Calculated properties

RuNdCa2O6 (Pc, no. 7) by r2SCAN+rVV10 -> mass density 5.43 g cm⁻³, energy above the convex hull of competing phases -17 meV/atom